Calculated properties

r2SCAN with HSE06 band edges run on ordered Ga1.5Al0.5O3 (P-1, triclinic) finished: n type limit below conduction band = -0.26 eV
r2SCAN+rVV10 with HSE06 band edges run on SrAu2S2 (I41/amd, tetragonal) finished: n type limit below conduction band = 0.92 eV
r2SCAN with HSE06 band edges run on BaBiBS4 (C2/m, monoclinic) finished: n type limit below conduction band = 0.82 eV